DFT results

## (0001) trigonal Pt₂ZnIn₂ surface in P3̄m1
r2SCAN results
work function: 4.25 eV

## CdZn4Te4Se in Imm2
r2SCAN+rVV10 and r2SCAN results
elastic constant (C11): 88.8 GPa
elastic constant (C12): 26.0 GPa
elastic constant (C13): 43.1 GPa
elastic constant (C22): 88.8 GPa
elastic constant (C23): 43.2 GPa
elastic constant (C33): 72.3 GPa

## orthorhombic NaAgO in Cmme
MACE-MPA-0 (machine-learned potential) results
remark: without LO-TO splitting
highest zone-center phonon frequency: 426 cm-1

## monoclinic BaVO₂(AsO₄) in P2₁/c, p-type transport
r2SCAN + SOC results
highest power factor over relaxation time (300 K): 10 ×10¹⁰ W/(m K² s)

## tetragonal MgHgSn₂As₄ in I4̄, electron self-trapping
r2SCAN+rVV10 results
remark: no self-trapped carrier was found
trapping energy: 0.00 eV

## (100) double perovskite Ba₂NiMoO₆ surface, top layer NiMoO₄, then O and, on the other side, top layer O, then 2 Ba
r2SCAN+U results
mean surface energy: 1.18 J/m²
filled surface states above valence top: 1.11 eV
mean tensile surface stress averaged over directions: 2.0 N/m

## triclinic BeZn₃Cd₆S₂Te₈ in P1
r2SCAN results
volume: 29.5 Å³/atom

## InMoO4F in C2/m, at 3 GPa
PBEsol results
theoretical band gap: 3.77 eV

## orthorhombic NiRu₄Ir in Amm2
r2SCAN results
remark: metallic, and in good metals electrons carry most of the heat
bulk over shear modulus: 1.98
longitudinal sound speed: 6.29 km/s
transverse sound speed: 3.46 km/s
mean sound speed: 3.85 km/s
Debye temperature: 485 K
minimum lattice thermal conductivity: 1.3 W/(m K)

## Ba2HfF8 in Cm
r2SCAN results
spontaneous polarisation: 17.1 μC/cm²
switching barrier upper bound: 29.4 meV/atom
polar well depth upper bound: 29.4 meV/atom
ideal switching field upper bound: 37.3 MV/cm
non-polar reference's energy above the crystal: 29.4 meV/atom

## tetragonal NiSb₂O₆ in P4₂/mnm
r2SCAN+U results
remark: without LO-TO splitting
highest zone-center phonon frequency: 797 cm-1

## glassy Ge–Sb–Se (9 at.% Ge, 30 at.% Sb and 61 at.% Se)
r2SCAN+rVV10 results
remark: a learned potential made the glass
harmonic heat capacity (500 K): 0.269 J/(g K)
harmonic heat capacity (600 K): 0.271 J/(g K)

## corundum-type Mg₄Ta₂O₉, chlorine substituting for oxygen (ClO), Wyckoff position 12g (0.03, 0.35, 0.92)
HSE06 results
zero phonon line (hole capture at charge 0): 5.00 eV
relaxation energy (hole capture at charge 0): 1.18 eV
mean phonon energy (hole capture at charge 0): 73 meV
lower bound on the Huang Rhys factor (hole capture at charge 0): 16.2
classical barrier to nonradiative capture (hole capture at charge 0): 3.07 eV
emission peak if radiative (hole capture at charge 0): 3.81 eV

## rhombohedral BaCo(SeO₄)₂ in R3̄
r2SCAN+U results
energy above hull: 23 meV/atom
density: 4.85 g/cm³

## trigonal Cd₃ZnS₃Te in P3m1
Stillinger-Weber (force field) results
volume: 25.4 Å³/atom

## Hg6S5Se in Pmm2
HSE06 results
theoretical band gap: 0.22 eV